Simulation summary

Q: What does PBEsol+U give for double perovskite RhMgLa<sub>2</sub>O<sub>6</sub>?
A: The strongest IR peak position is 563 cm-1, the intensity of the strongest IR band is 1121 km/mol, the sum of IR intensities is 8860 km/mol and the ω<sub>LO</sub>,max is 656 cm-1.

Task: estimate the r2SCAN result for BaBiO(AsO4) (space group P-1).
Answer: strongest IR peak position 719 cm-1, intensity of the strongest IR band 1181 km/mol, sum of IR intensities 5416 km/mol and ω<sub>LO</sub>,max 871 cm-1

Q: What does r2SCAN+rVV10 and r2SCAN give for HgZnTe2 (space group Pmn21)?
A: The strongest IR peak position is 169 cm-1, the intensity of the strongest IR band is 90.2 km/mol, the sum of IR intensities is 546 km/mol and the ω<sub>LO</sub>,max is 191 cm-1.

Task: estimate the r2SCAN+rVV10 and r2SCAN result for AlAgTe<sub>2</sub> (space group Pmn2<sub>1</sub>, No. 31).
Answer: strongest IR peak position 240 cm-1, intensity of the strongest IR band 291 km/mol, sum of IR intensities 865 km/mol and ω<sub>LO</sub>,max 373 cm-1

Q: What does r2SCAN and HSE06 give for KGdPdO3 (space group C2/m)?
A: The strongest IR peak position is 685 cm-1, the intensity of the strongest IR band is 1068 km/mol, the sum of IR intensities is 3757 km/mol and the ω<sub>LO</sub>,max is 776 cm-1.

Q: What does r2SCAN give for Ca2(CO3)F2 (space group Pbcn)?
A: The strongest IR peak position is 1450 cm-1, the intensity of the strongest IR band is 1138 km/mol, the sum of IR intensities is 4256 km/mol and the ω<sub>LO</sub>,max is 1569 cm-1.

Task: estimate the r2SCAN result for LaSr<sub>2</sub>SbO<sub>6</sub> (space group R-3, No. 148).
Answer: strongest IR peak position 350 cm-1, intensity of the strongest IR band 2178 km/mol, sum of IR intensities 8012 km/mol and ω<sub>LO</sub>,max 688 cm-1

Q: What does r2SCAN+rVV10 and r2SCAN give for Se<sub>2</sub>O<sub>2</sub>F<sub>2</sub> (space group C2, No. 5)?
A: The strongest IR peak position is 815 cm-1, the intensity of the strongest IR band is 888 km/mol, the sum of IR intensities is 3494 km/mol and the ω<sub>LO</sub>,max is 883 cm-1.